Computed values

DFT-r2SCAN predicts that Sc4Hf3ZrFe16 (P-43m) has a net magnetic moment of 28.10 μB per formula unit.